Computed values

- Cu9V4O18Cl2 (P-1): DFT-r2SCAN effective density of valence states at 300 K 2.8e+20 per cm³, distance to the next valence band of its spin 0.22 eV, distance to the valence top of the other spin 0.25 eV